CaMgO$_8$Ti$_4$ (space group Amm2) by GFN1-xTB (tight binding) → density of states within about 0.4 eV of the Fermi level 0.963 states/eV per atom, shear modulus (Hill average) 79.48 GPa, Young's modulus (Hill average) 202.0 GPa, highest zone-centre vibration of the computed cell 665.2 cm⁻¹, energy of mixing from CaTi2O4 and MgTi2O4 in the Cmcm structure -42.38 meV/atom, Poisson's ratio (Hill average) 0.271